First-principles data

When nitrogen replacing oxygen (6-fold site) in BaZrO3 (barium zirconate) in P63/mmc (1 out of 18) is calculated with DFT-PBEsol, the total spin moment per cell is 1 Bohr magnetons and the maximum local spin moment is 0.598 Bohr magnetons.